{"compound": "HfMn2", "space_group": "P63/mmc", "method": "r²SCAN", "energy given off on taking up N2 [eV per molecule]": 6.52, "mass that the first step takes up as N2 [%]": 4.9}